{"formula": "amorphous Nb0.8Ti0.2O1.46N0.63 on 4H-SiC", "xc": "r2SCAN with hybrid band edges", "remark": "a learned potential made the glass", "ΔEv (barrier for holes) [eV]": 1.013}
{"formula": "C5H11Cl2O3V", "sg": "P-1", "xc": "r2SCAN+rVV10", "average Bader charge of V [e]": 2.15, "average Bader charge of H [e]": 0.05, "average Bader charge of C [e]": 0.27, "average Bader charge of O [e]": -0.95, "average Bader charge of Cl [e]": -0.57}